Tb4Fe3B6 in C2/m by r2SCAN meta-GGA → Tb 5d orbital occupancy per atom 2.2, centre of gravity of the occupied Tb 5d states with respect to the Fermi energy -2.35 eV, Fe 3d orbital occupancy per atom 6.7, centre of gravity of the occupied Fe 3d states with respect to the Fermi energy -2.33 eV, B 2p orbital occupancy per atom 2.5, centre of gravity of the occupied B 2p states with respect to the Fermi energy -4.53 eV
Zr2CrCoIr2Al2 in P-4m2, No. 115 by r2SCAN meta-GGA → Zr 4d orbital occupancy per atom 3.2, centre of gravity of the occupied Zr 4d states with respect to the Fermi energy -3.04 eV, Cr 3d orbital occupancy per atom 5.0, centre of gravity of the occupied Cr 3d states with respect to the Fermi energy -2.47 eV, Co 3d orbital occupancy per atom 7.8, centre of gravity of the occupied Co 3d states with respect to the Fermi energy -2.12 eV
Ti6NbIr5 intermetallic in Cmmm, No. 65 by r2SCAN meta-GGA → Ti 3d orbital occupancy per atom 2.8, centre of gravity of the occupied Ti 3d states with respect to the Fermi energy -2.85 eV, Nb 4d orbital occupancy per atom 4.7, centre of gravity of the occupied Nb 4d states with respect to the Fermi energy -1.97 eV, Ir 5d orbital occupancy per atom 8.0, centre of gravity of the occupied Ir 5d states with respect to the Fermi energy -3.89 eV
CrFeAl4 intermetallic in P4/mmm, No. 123 by r2SCAN meta-GGA → Cr 3d orbital occupancy per atom 5.4, centre of gravity of the occupied Cr 3d states with respect to the Fermi energy -1.85 eV, Fe 3d orbital occupancy per atom 7.1, centre of gravity of the occupied Fe 3d states with respect to the Fermi energy -1.72 eV, Al 3p orbital occupancy per atom 2.2, centre of gravity of the occupied Al 3p states with respect to the Fermi energy -4.07 eV
fergusonite LuNbO4 in C2/c by r2SCAN meta-GGA → O 2p orbital occupancy per atom 4.9, DOS-weighted average of E − E_VBM over occupied O 2p states -2.27 eV
Ag2FeTeO6 in P2_1/c, No. 14 by r²SCAN+U → Ag 4d orbital occupancy per atom 9.7, centre of gravity of the occupied Ag 4d states with respect to the Fermi energy -2.43 eV, Fe 3d orbital occupancy per atom 5.6, centre of gravity of the occupied Fe 3d states with respect to the Fermi energy -6.74 eV, Te 5s orbital occupancy per atom 0.7, centre of gravity of the occupied Te 5s states with respect to the Fermi energy -10.73 eV
In4Sn2Bi5 intermetallic in C2/m, No. 12 by r²SCAN+rVV10 → In 5s orbital occupancy per atom 1.4, centre of gravity of the occupied In 5s states with respect to the Fermi energy -4.85 eV, In 5p orbital occupancy per atom 1.7, Sn 5s orbital occupancy per atom 1.5, centre of gravity of the occupied Sn 5s states with respect to the Fermi energy -6.88 eV, Sn 5p orbital occupancy per atom 2.4
Ag3Zn4In intermetallic in Pmma, No. 51 by r2SCAN meta-GGA → In 5p orbital occupancy per atom 3.3, centre of gravity of the occupied In 5p states with respect to the Fermi energy -3.69 eV
ZrGa3Al2 intermetallic in Cmmm, No. 65 by r2SCAN meta-GGA → Zr 4d orbital occupancy per atom 3.4, centre of gravity of the occupied Zr 4d states with respect to the Fermi energy -2.55 eV, Ga 4s orbital occupancy per atom 1.1, centre of gravity of the occupied Ga 4s states with respect to the Fermi energy -6.49 eV, Ga 4p orbital occupancy per atom 2.1, centre of gravity of the occupied Ga 4p states with respect to the Fermi energy -4.06 eV
Ta5NbIr2 intermetallic in P-4m2, No. 115 by r2SCAN meta-GGA → Ta 5d orbital occupancy per atom 4.0, centre of gravity of the occupied Ta 5d states with respect to the Fermi energy -2.62 eV, Nb 4d orbital occupancy per atom 4.3, centre of gravity of the occupied Nb 4d states with respect to the Fermi energy -2.60 eV, Ir 5d orbital occupancy per atom 7.8, centre of gravity of the occupied Ir 5d states with respect to the Fermi energy -3.73 eV
CaCrSi4O10 in P4/ncc by r²SCAN+U → Cr 3d orbital occupancy per atom 4.4, DOS-weighted average of E − E_VBM over occupied Cr 3d states -0.76 eV, Si 3p orbital occupancy per atom 0.9, DOS-weighted average of E − E_VBM over occupied Si 3p states -6.78 eV, O 2p orbital occupancy per atom 5.2, DOS-weighted average of E − E_VBM over occupied O 2p states -4.78 eV
WNi9Zn2 in P4/mmm by r2SCAN meta-GGA → W 5d orbital occupancy per atom 5.1, centre of gravity of the occupied W 5d states with respect to the Fermi energy -4.00 eV, Ni 3d orbital occupancy per atom 8.9, centre of gravity of the occupied Ni 3d states with respect to the Fermi energy -2.10 eV, Zn 3d orbital occupancy per atom 10, centre of gravity of the occupied Zn 3d states with respect to the Fermi energy -7.27 eV
rhodium indium antimonide Rh8InSb2 in Immm, No. 71 by r2SCAN meta-GGA → Rh 4d orbital occupancy per atom 8.3, centre of gravity of the occupied Rh 4d states with respect to the Fermi energy -2.42 eV, In 5s orbital occupancy per atom 1.1, centre of gravity of the occupied In 5s states with respect to the Fermi energy -6.62 eV, In 5p orbital occupancy per atom 2.1, centre of gravity of the occupied In 5p states with respect to the Fermi energy -3.60 eV
Sc2MgAg intermetallic in Fm-3m, No. 225 by r2SCAN meta-GGA → Sc 3d orbital occupancy per atom 1.9, centre of gravity of the occupied Sc 3d states with respect to the Fermi energy -1.29 eV, Ag 4d orbital occupancy per atom 9.7, centre of gravity of the occupied Ag 4d states with respect to the Fermi energy -5.09 eV
magnesium nickel boride MgNi12B5 in Immm, No. 71 by r2SCAN meta-GGA → Ni 3d orbital occupancy per atom 8.8, centre of gravity of the occupied Ni 3d states with respect to the Fermi energy -2.23 eV, B 2p orbital occupancy per atom 2.7, centre of gravity of the occupied B 2p states with respect to the Fermi energy -5.36 eV
strontium yttrium selenide Sr4YSe5 in I4/m, No. 87 by r²SCAN+rVV10 → Y 4d orbital occupancy per atom 2.0, Se 4p orbital occupancy per atom 5.2, centre of gravity of the occupied Se 4p states with respect to the Fermi energy -4.31 eV
cesium vanadium telluride Cs4VTe4 in P4_2/nmc, No. 137 by r²SCAN+rVV10 → Cs 5p orbital occupancy per atom 6.0, DOS-weighted average of E − E_VBM over occupied Cs 5p states -8.99 eV, V 3d orbital occupancy per atom 3.7, DOS-weighted average of E − E_VBM over occupied V 3d states -1.93 eV, Te 5s orbital occupancy per atom 1.8, DOS-weighted average of E − E_VBM over occupied Te 5s states -10.38 eV
C12H24B2F8GdNa5O21 in R32, No. 155 by r²SCAN+rVV10 → B 2p orbital occupancy per atom 0.8, DOS-weighted average of E − E_VBM over occupied B 2p states -6.31 eV, C 2p orbital occupancy per atom 2.3, DOS-weighted average of E − E_VBM over occupied C 2p states -5.25 eV, O 2p orbital occupancy per atom 4.8, DOS-weighted average of E − E_VBM over occupied O 2p states -2.98 eV
iron cobalt tin nitride FeCo2SnN in P4/mmm, No. 123 by r2SCAN meta-GGA → Sn 5p orbital occupancy per atom 3.0, centre of gravity of the occupied Sn 5p states with respect to the Fermi energy -4.65 eV, N 2p orbital occupancy per atom 4.3, centre of gravity of the occupied N 2p states with respect to the Fermi energy -6.98 eV
CsRbGeSe2S in C2/m, No. 12 by r²SCAN+rVV10 → Cs 5p orbital occupancy per atom 6.0, DOS-weighted average of E − E_VBM over occupied Cs 5p states -7.65 eV, Rb 4p orbital occupancy per atom 6.0, DOS-weighted average of E − E_VBM over occupied Rb 4p states -10.18 eV, Ge 4s orbital occupancy per atom 1.2, DOS-weighted average of E − E_VBM over occupied Ge 4s states -9.32 eV
Sc5NiGa4 intermetallic in P4/mmm, No. 123 by r2SCAN meta-GGA → Ga 4p orbital occupancy per atom 2.4, centre of gravity of the occupied Ga 4p states with respect to the Fermi energy -2.70 eV
ZrIrPdSn intermetallic in F-43m, No. 216 by r2SCAN meta-GGA → Zr 4d orbital occupancy per atom 2.9, centre of gravity of the occupied Zr 4d states with respect to the Fermi energy -3.19 eV, Ir 5d orbital occupancy per atom 8.1, centre of gravity of the occupied Ir 5d states with respect to the Fermi energy -2.96 eV, Pd 4d orbital occupancy per atom 9.3, centre of gravity of the occupied Pd 4d states with respect to the Fermi energy -3.62 eV
KLaPuBr6 in P-31c by r²SCAN+U → K 3p orbital occupancy per atom 6.0, DOS-weighted average of E − E_VBM over occupied K 3p states -15.61 eV, La 5d orbital occupancy per atom 1.5, La 4f orbital occupancy per atom 0.2, DOS-weighted average of E − E_VBM over occupied La 4f states -4.01 eV, Pu 6d orbital occupancy per atom 1.2
yttrium cobalt germanide Y2CoGe2 in C2/m, No. 12 by r2SCAN meta-GGA → Ge 4p orbital occupancy per atom 3.1, centre of gravity of the occupied Ge 4p states with respect to the Fermi energy -2.79 eV